First-principles data

InBO2 (P41) by DFT (r2SCAN) => net magnetic moment 0.0 μB/atom
Nb2Fe (I41/amd) by DFT (r2SCAN) => net magnetic moment 0.8 μB/atom
MgH2 (Cmce) by DFT (r2SCAN) => net magnetic moment 0.0 μB/atom
ordered Mg0.2Zn0.8S (I-4) by DFT (r2SCAN) => net magnetic moment 0.0 μB/atom
RuSbS (P21/c) by r2SCAN+rVV10 => net magnetic moment 0.0 μB/atom
FeNi5 (P4/mmm), +3% biaxial strain in the (001) plane, other dimensions held by EV93 => net magnetic moment 1.0 μB/atom
LaCoNiAs2 (I-4m2), -3% uniaxial strain along [001] by hybrid DFT (HSE06) => net magnetic moment 0.4 μB/atom
lacunar spinel GaNb4S8 by RPBE => net magnetic moment 0.0 μB/atom
ScFeSi2 (Pbam) by DFT (r2SCAN) => net magnetic moment 0.0 μB/atom
MnAl2O4 spinel (Fd-3m) by r2SCAN+U => net magnetic moment 0.0 μB/atom
YbCo3P2 (Pmmn) by DFT (r2SCAN) => net magnetic moment 0.1 μB/atom
Nb4NiRu5 (C2/m) by DFT (r2SCAN) => net magnetic moment 0.0 μB/atom
V10Si6N (P-31m) by DFT (r2SCAN) => net magnetic moment 0.1 μB/atom
KInGe4Se6S4 (C2221) by r2SCAN+rVV10 => net magnetic moment 0.0 μB/atom
Ba(O2)2 (C2/c) by DFT (r2SCAN) (remark: the magnetic order is undecided) => net magnetic moment 0.4 μB/atom
AuRhF5 (C2/c) by DFT (r2SCAN) => net magnetic moment 0.1 μB/atom
TiCr2Ag9 (P4/mmm) by DFT (r2SCAN) => net magnetic moment 0.9 μB/atom
VCu2Bi (Pmm2) by r2SCAN+rVV10 (remark: the magnetic order is undecided) => net magnetic moment 0.0 μB/atom
Sr10Fe10O29 (Pmmm) by r2SCAN+U => net magnetic moment 0.1 μB/atom
PuB2C (R-3m), +3% biaxial strain in the (10-10) plane by DFT (PBEsol) => net magnetic moment 1.2 μB/atom
Ni5Rh2Cu (I4/mmm) by DFT (r2SCAN) => net magnetic moment 0.7 μB/atom
CaNi4O8 (R-3m), -0.5% uniaxial strain along [0001] by DFT (PBEsol) => net magnetic moment 0.1 μB/atom
La3PuO6 (R-3) by r2SCAN+U => net magnetic moment 0.5 μB/atom
Sc5Zr3N8 (R-3m) by DFT (r2SCAN) => net magnetic moment 0.0 μB/atom